Simulation summary

Compound, Space group, Theory, Sr-projected ⟨ωph⟩ [1/cm], Sn-projected ⟨ωph⟩ [1/cm], O-projected ⟨ωph⟩ [1/cm]
tetragonal Sr2SnO4, "P4_2/ncm, tetragonal", DFT-r2SCAN, 137, 226, 376